Crystal & Space group & System & Method & Result \\
\hline
nowackiite (As4Cu6S12Zn3) & - & point defect V_S, 9b position, fractional coordinates 0.19, 0.13, 0.75, optimal growth conditions for forming the defect & r2SCAN with HSE06 band edges & E_f(q = 0, EF = E_VBM) 1.91 eV \\
orthorhombic BFMg2O3 & Pnma, No. 62 & point defect V_B, under the most favorable growth conditions for the defect & r2SCAN with HSE06 band edges & E_f(q = +2, EF = E_VBM) 1.78 eV; E_f(q = +1, EF = E_VBM) 2.15 eV; E_f(q = 0, EF = E_VBM) 4.85 eV; E_f(q = -1, EF = E_VBM) 7.24 eV; E_f(q = -2, EF = E_VBM) 10.48 eV; E_f(q = -3, EF = E_VBM) 14.76 eV \\